formula  space group  functional  result
Cd2Mg2S3Te  Pmmm, no. 47  CHGNet 0.3.0 (machine-learned potential)  volume of the conventional unit cell 173.8 Å³; number of formula units Z 1; volume per atom 21.73 Å³
Sr4PBiSe  I4mm, no. 107  PBEsol  volume of the conventional unit cell (14 atoms) 507.3 Å³; volume per atom 36.24 Å³
(NF4)(HF2)  I-4m2  r2SCAN  volume of the conventional unit cell (16 atoms) 205.9 Å³
NaMg2AlSe2S2  Fmm2, no. 42  WC  volume of the conventional unit cell (Z = 4) 783.5 Å³; volume per atom 24.48 Å³
strontium manganese tungsten oxide SrMnWO6  P312, no. 149  SevenNet-l3i5 (machine-learned potential)  volume of the conventional unit cell 125.0 Å³; number of formula units Z 1; volume per atom 13.89 Å³
lanthanum yttrium hafnium oxide LaY3Hf4O14  R-3m, no. 166  PBEsol  volume of the conventional unit cell (hexagonal axes) 859.6 Å³; number of atoms in the cell 66; volume per atom 13.02 Å³
BN (boron nitride)  P-6m2, no. 187  optB88-vdW  volume of the conventional unit cell 35.56 Å³; number of atoms in the cell 4; volume per atom 8.891 Å³
cesium bismuth niobium chloride Cs4BiNbCl12  P-3m1, no. 164  PBE  volume of the conventional unit cell (Z = 1) 667.0 Å³; volume per atom 37.05 Å³
copper aluminum tin selenide CuAlSnSe4  I-4, no. 82  HSEsol  volume of the conventional unit cell 337.8 Å³; number of atoms in the cell 14; volume per atom 24.13 Å³
SnSb2Te4  I-4m2, no. 119  PBE  volume of the conventional unit cell (14 atoms) 480.7 Å³
HfTiO4 (hafnium titanate)  P-4m2, no. 115  SevenNet-0 (machine-learned potential)  volume of the conventional unit cell (6 atoms) 64.02 Å³
intermetallic Mn2Fe3PtNi4  P4mm, no. 99  PBE  volume of the conventional unit cell (10 atoms) 123.0 Å³; volume per atom 12.30 Å³
B4 zinc oxide  -  PET-MAD-S 1.6 (machine-learned potential)  volume of the conventional unit cell 47.21 Å³; number of atoms in the cell 4
PtSeTe  P-3m1  PET-OMAD-S (machine-learned potential)  volume of the conventional unit cell (Z = 2) 131.5 Å³
aluminum tungsten technetium oxide Al7W8TcO32  Cm, no. 8  r2SCAN+U  volume of the conventional unit cell (Z = 2) 968.6 Å³; volume per atom 10.09 Å³
tantalum lead sulfide TaPbS2  P6_3/mmc, no. 194  PBE  volume of the conventional unit cell (8 atoms) 177.5 Å³; volume per atom 22.19 Å³
strontium palladium zinc nitride Sr2PdZnN  P4/mmm, no. 123  HSE06  volume of the conventional unit cell 108.9 Å³; number of atoms in the cell 5
SnSi5C6  Cm, no. 8  GFN1-xTB (tight binding)  volume of the conventional unit cell (Z = 2) 277.1 Å³
YCuOSe  P4mm  r2SCAN+rVV10  volume of the conventional unit cell 392.6 Å³; number of atoms in the cell 24
calcium titanium nitride CaTi2N3  P-3m1, no. 164  r2SCAN  volume of the conventional unit cell (6 atoms) 64.74 Å³
lithium copper germanide LiCu2Ge  Fm-3m, no. 225  PET-OMat-S (machine-learned potential)  volume of the conventional unit cell (Z = 4) 204.5 Å³
intermetallic Pd3InSnBi  R3, no. 146  r2SCAN  volume of the conventional unit cell (hexagonal axes, Z = 3) 372.8 Å³
strontium palladium silicide SrPd2Si2  P4/nmm, no. 129  r2SCAN  volume of the conventional unit cell (Z = 2) 185.3 Å³
Ta2WSiC4  P3m1, no. 156  PBEsol  volume of the conventional unit cell (Z = 1) 101.5 Å³
LiY3S3Se2  P-62m, no. 189  SCAN  volume of the conventional unit cell (9 atoms) 309.7 Å³; volume per atom 34.42 Å³
NiTa2O6 (nickel tantalate)  P4_2/mnm, no. 136  PBE  volume of the conventional unit cell 208.7 Å³; number of atoms in the cell 18
Al2O3  Pnnm  MACE-MPA-0 (machine-learned potential)  volume of the conventional unit cell 139.0 Å³; number of atoms in the cell 10
CsCl-type RhIn  -  PBEsol  volume of the conventional unit cell 32.55 Å³; number of atoms in the cell 2; volume per atom 16.27 Å³
intermetallic Y2RhSn  P2_1/m, no. 11  PET-MAD-S 1.6 (machine-learned potential)  volume of the conventional unit cell (Z = 2) 199.1 Å³
intermetallic YCu9In2  R-3m, no. 166  r2SCAN  volume of the conventional unit cell (hexagonal axes, 36 atoms) 520.9 Å³
BeSe  P63/mmc  PBEsol  volume of the conventional unit cell 58.04 Å³; number of atoms in the cell 4
intermetallic CrRh5  Cm, no. 8  PBEsol  volume of the conventional unit cell 157.8 Å³; number of atoms in the cell 12